Calculated properties

1. YRhSb$_{2}$ (#129): r2SCAN magnetization 0.048 T, spin polarisation at the Fermi level 13 %
2. Y$_{4}$GaBi (#15): r2SCAN magnetization 0.18 T, spin polarisation at the Fermi level 34 %
3. La$_{12}$Ga$_{6}$C (#148): r2SCAN magnetization 0.023 T, spin polarisation at the Fermi level 14 %
4. K2NpF8 (I4/mmm): r2SCAN+U magnetization 0.055 T
5. Ra$_{3}$Tc$_{2}$O$_{9}$ (#166): r2SCAN magnetization 0.11 T, spin polarisation at the Fermi level 100 %
6. Ca3Si2 (P4/mbm): r2SCAN magnetization 0.047 T, spin polarisation at the Fermi level 58 %
7. CuCo$_{5}$Se$_{8}$ (#216): r2SCAN magnetization 0.095 T, spin polarisation at the Fermi level 82 %
8. Ta$_{6}$VFe (#139): r2SCAN magnetization 0.11 T, spin polarisation at the Fermi level -19 %